Computed values

We ran r2SCAN with spin–orbit coupling on VS2 [P63mc] and found that its magnetocrystalline anisotropy constant is -0.34 MJ/m³, its magnetic anisotropy energy (MAE) is -0.11 meV per magnetic atom and its net spin magnetization is 0.22 T.
When N₈TaTi₇ [Fm3̄m] is calculated with PBEsol with spin–orbit coupling, the ħΩ_p is 7.7 eV, the square root of the mean-square Fermi velocity is 0.73 ×10⁶ m/s, the N_↑(E_F) + N_↓(E_F) is 0.41 per eV per atom, the electron–phonon coupling constant λ is 0.81, the transport EPC parameter is 1.07 and the phonon energy ħω where cumulative λ_tr(ω) reaches λ_tr/2 is 26 meV.
We ran HSE06 on Al₇InMn₃PbTe₁₆ [P1] and found that its calculated bandgap is 1.7 eV.
We ran r2SCAN with HSE06 band edges on an aluminum substitutional on silicon in α-quartz O₂Si (growth conditions giving the lowest defect formation energy) (remark: further charges may be stable) and found that its formation energy in the 0 charge state with the Fermi level at the valence band maximum is 1.72 eV and its formation energy in the -1 charge state with the Fermi level at the valence band maximum is 4.27 eV.
When Cl₁₂CsNa₃Sr₄ [Im3̄] is calculated with r2SCAN+rVV10, the calculated smallest direct gap is 5.84 eV.
We ran HSE06 on a silicon substitutional on antimony (site 1 of 3) in Al₂In₂PSb₃ [P1] (1 in every 12 substituted) and found that its calculated widest band gap in the vicinity of the Fermi level is 0.845 eV and its calculated HOMO-LUMO energy gap ΔE_HL is 0.000 eV.
When a neutral nickel-on-iron antisite defect (next to 3 Co, 4 Fe, 3 Ni and 2 Pd) in Co₂Fe₆Ni₃Pd [P2/m] (24 atoms per supercell) is calculated with TM, the density of electronic states g(E) within roughly 0.4 eV on either side of the Fermi level is 0.817 states/eV per atom, the degree of spin polarisation around E_F is -51.43 %, the net spin magnetic moment per cell is 40.89 Bohr magnetons and the largest on-site spin moment is 2.733 Bohr magnetons.
We ran HISS on a (110)-oriented surface of AlNiRh₂ [Fm3̄m] (film thickness 4.2 Å) and found that its workfunction is 4.6 eV.